Q: What does r²SCAN give for Sr4NaB3N6 [Im-3m, no. 229] (at T = 300 K)?
A: The median free path (heat carriers) is 14 nm, the median speed (heat carriers) is 2.9 km/s and the median lifetime (heat carriers) is 5.4 ps.

Q: What does r²SCAN give for TiMg2Y3S8 [R-3m, no. 166] (at T = 300 K)?
A: The median free path (heat carriers) is 120 nm, the median speed (heat carriers) is 2.8 km/s and the median lifetime (heat carriers) is 34 ps.

Q: What does r2SCAN+rVV10 give for Sr2ZnSbN [P21/m] (at 600 K)?
A: The median free path (heat carriers) is 12 nm, the median speed (heat carriers) is 2.2 km/s and the median lifetime (heat carriers) is 5.3 ps.

Q: What does r²SCAN give for Ca2SF2 [P-3m1, no. 164] (at T = 600 K)?
A: The median free path (heat carriers) is 5.7 nm, the median speed (heat carriers) is 3.5 km/s and the median lifetime (heat carriers) is 1.6 ps.

Q: What does r²SCAN give for PdIr2F9 [P321] (at 300 K)?
A: The median free path (heat carriers) is 29 nm, the median speed (heat carriers) is 2.4 km/s and the median lifetime (heat carriers) is 11 ps.

Task: estimate the r²SCAN result for SnCr4Se8 [F-43m, no. 216] (at T = 300 K).
Answer: median free path (heat carriers) 100 nm, median speed (heat carriers) 2.0 km/s and median lifetime (heat carriers) 37 ps

Task: estimate the r2SCAN+U result for β-CrPO4 (at T = 300 K).
Answer: median free path (heat carriers) 75 nm, median speed (heat carriers) 4.4 km/s and median lifetime (heat carriers) 16 ps

Task: estimate the r2SCAN+U result for CrSrAsO6 [P312, no. 149] (at T = 300 K).
Answer: median free path (heat carriers) 20 nm, median speed (heat carriers) 3.4 km/s and median lifetime (heat carriers) 6.2 ps

Q: What does r²SCAN give for Pt3CdO6 [Cmmm, no. 65] (at T = 600 K)?
A: The median free path (heat carriers) is 71 nm, the median speed (heat carriers) is 2.7 km/s and the median lifetime (heat carriers) is 21 ps.

Q: What does r²SCAN give for Ba3MgNb2O9 [P-3m1] (at 300 K)?
A: The median free path (heat carriers) is 34 nm, the median speed (heat carriers) is 3.0 km/s and the median lifetime (heat carriers) is 9.9 ps.

Q: What does r²SCAN give for zircon-type VGdO4 (at T = 600 K)?
A: The median free path (heat carriers) is 17 nm, the median speed (heat carriers) is 3.1 km/s and the median lifetime (heat carriers) is 5.0 ps.

Q: What does r²SCAN give for Ca2LuRuO6 [P21/c] (at 300 K)?
A: The median free path (heat carriers) is 48 nm, the median speed (heat carriers) is 3.3 km/s and the median lifetime (heat carriers) is 9.2 ps.

Task: estimate the r²SCAN result for Ni5Ge3 [C2/c, no. 15] (at T = 300 K).
Answer: median free path (heat carriers) 3.5 nm, median speed (heat carriers) 2.2 km/s and median lifetime (heat carriers) 1.6 ps

Task: estimate the r2SCAN+rVV10 result for Sr2AuP [P21/m] (at 600 K).
Answer: median free path (heat carriers) 16 nm, median speed (heat carriers) 1.8 km/s and median lifetime (heat carriers) 7.6 ps

Q: What does r2SCAN+rVV10 give for Al2ZnTe2Se2 [C2, no. 5] (at T = 300 K)?
A: The median free path (heat carriers) is 95 nm, the median speed (heat carriers) is 2.1 km/s and the median lifetime (heat carriers) is 41 ps.

Task: estimate the r²SCAN result for InLa5S8 [I-4, no. 82] (at T = 600 K).
Answer: median free path (heat carriers) 9.8 nm, median speed (heat carriers) 2.2 km/s and median lifetime (heat carriers) 4.1 ps